First-principles data

According to r²SCAN, BaSrAl (space group I4mm, tetragonal) has a magnetic moment per formula unit of 0.32 μB.

According to r2SCAN+rVV10, In5BiSe (space group P2_1/m, monoclinic) has a net magnetic moment per f.u. of 0.00 μ_B.